Calculations on Sr₂Cu(PO₄)₂ in #12 (at 300 K) with r²SCAN yield a lattice thermal conductivity (a) of 3.2 W/(m K), a lattice thermal conductivity (b) of 3.5 W/(m K) and a lattice thermal conductivity (c) of 2.5 W/(m K).
Calculations on TiNb₂O₄ in #1 with r²SCAN+U yield a density of 5.86 g/cm³, an energy above competing phases of 45 meV/atom and a states at Fermi level of 0.15 per eV per atom.
With r²SCAN, we obtain for Cu2HgSiSe4 in Pmn21 a bulk over shear modulus of 2.57, a longitudinal sound speed of 4.01 km/s, a transverse sound speed of 2.03 km/s, a mean sound speed of 2.28 km/s, a Debye temperature of 240 K and a minimum lattice thermal conductivity of 0.56 W/(m K).
Calculations on YCo₂Zn₅ in #71 with r²SCAN yield a log moment slope with log volume of 0.97 and a hydrostatic bulk modulus of 89.1 GPa.
Calculations on Ba2RhPdIn6 in Immm with r²SCAN yield an interband ε2 (3 eV) of 10 and an interband ε2 (5 eV) of 4.1.
With r²SCAN, we obtain for Ba₄MgZn in #123 an interband ε2 (3 eV) of 5.9 and an interband ε2 (5 eV) of 2.3.
With r²SCAN+rVV10, we obtain for the tetragonal CdSnP₂ (101)/tetragonal AgInS₂ (101) interface, fit 2 a work of separation of 0.91 J/m², a shortest distance across of 2.11 Å and an interface dipole of -0.88 eV.
Calculations on Mg₂Cr₃VS₈ in #166 with r²SCAN yield an effective density of valence states at 300 K of 5e+19 per cm³, a distance to the next valence band of its spin of 0.23 eV and a distance to the valence top of the other spin of 0.77 eV.